Computed values

[vdW-DF-cx] Mo4S3Te5 (Pm): conventional cell volume = 284.6 Å³, number of formula units Z = 1, volume per atom = 23.72 Å³
[SevenNet-l3i5 (machine-learned potential)] Ru2CuAg3 (Amm2): unit-cell volume = 187.0 Å³, number of atoms in the cell = 12
[r2SCAN+rVV10] GeIrF8 (C2): unit cell volume (Z = 2) = 231.6 Å³
[SevenNet-0 (machine-learned potential)] PdSi (palladium monosilicide) (P4/nmm): conventional cell volume = 57.73 Å³, number of atoms in the cell = 4
[r2SCAN] SnHg2GeP4 (I-4): unit cell volume (16 atoms) = 382.3 Å³
[PET-OMat-S (machine-learned potential)] AgRhCs4C4 (P-3m1): volume of the conventional unit cell = 305.0 Å³, number of atoms in the cell = 10
[r2SCAN] BiYBa2O6 (R-3): cell volume V (hexagonal axes) = 475.8 Å³, number of formula units Z = 3
[revPBE] B2 RuTi (Pm-3m): volume of the conventional unit cell (Z = 1) = 29.82 Å³
[PET-OMat-S (machine-learned potential)] ZrGe2 (zirconium digermanide) (P6222): cell volume V = 166.1 Å³, number of formula units Z = 3
[r2SCAN] ZrMnLi2S4 (P2/m): cell volume = 142.9 Å³, number of formula units Z = 1
[PBE] LaRu3Si2 (P6/mmm): conventional cell volume = 101.1 Å³, number of atoms in the cell = 6
[r2SCAN] MgHg2STe2 (I-4m2): unit cell volume = 380.4 Å³, number of formula units Z = 2, volume per atom = 31.70 Å³
[r2SCAN] CuHf2Si3 (Amm2): unit cell volume (12 atoms) = 192.0 Å³
[r2SCAN] Al4CdP4Se (R3m): cell volume V (hexagonal axes) = 654.9 Å³, number of atoms in the cell = 30, volume per atom = 21.83 Å³
[r2SCAN+SOC] Au2Ca2AsP (Cm): volume of the conventional unit cell (12 atoms) = 261.0 Å³, volume per atom = 21.75 Å³
[HSE06] BaZrS4 (C2/c): cell volume (Z = 4) = 724.2 Å³, volume per atom = 30.17 Å³
[GFN1-xTB (tight binding)] WNb2TaSe8 (Pmm2): cell volume V (12 atoms) = 222.0 Å³, volume per atom = 18.50 Å³
[r2SCAN] SiB2S3 (Im-3): volume of the unit cell = 1536 Å³, number of atoms in the cell = 72
[r2SCAN+U] VNb2O6 (P21/c): cell volume = 208.6 Å³, number of formula units Z = 2, volume per atom = 11.59 Å³
[r2SCAN+rVV10] GaTeI (Pnnm): cell volume V (12 atoms) = 416.0 Å³
[r2SCAN] AuKSe2 (P4/mbm): unit cell volume (8 atoms) = 223.4 Å³, volume per atom = 27.92 Å³
[BEEF-vdW] TlYSeTe (P-6m2): conventional cell volume (Z = 2) = 265.2 Å³
[r2SCAN] AlRhSr2 (R3m): conventional cell volume (hexagonal axes, Z = 3) = 399.3 Å³
[r2SCAN] Ga2AlNP2 (P3m1): cell volume (Z = 2) = 206.4 Å³, volume per atom = 17.20 Å³
[PBE] YGaO3 (R-3c): cell volume V (hexagonal axes, 30 atoms) = 340.9 Å³, volume per atom = 11.36 Å³
[rev-vdW-DF2] TaRu2H (Immm): cell volume = 94.00 Å³, number of atoms in the cell = 8
[r2SCAN] MoGeSi (I4mm): volume of the conventional unit cell = 85.29 Å³, number of formula units Z = 2
[optB86b-vdW] 1T-germanium disulfide: unit cell volume (Z = 1) = 59.46 Å³
[PBE] Sn3STe2 (P-3m1): volume of the unit cell (6 atoms) = 179.1 Å³
[PET-OMat-S (machine-learned potential)] TaVN2 (P4/mmm): conventional cell volume = 39.92 Å³, number of atoms in the cell = 4
[PBEsol] TiZrBa2O6 (P4mm): cell volume = 138.1 Å³, number of atoms in the cell = 10
[PBEsol] TlCsTeSe2 (C2/m): unit cell volume (Z = 4) = 695.6 Å³, volume per atom = 34.78 Å³